Simulation summary

anisotropic Eliashberg theory in PBEsol run on LuThS2 in #166 finished: superconducting critical temperature T_c (anisotropic Migdal–Eliashberg) = 0.0 K
LDA run on HfSeTe, sheet, +4.8% biaxial strain in its plane finished: computed energy gap = 0.4 eV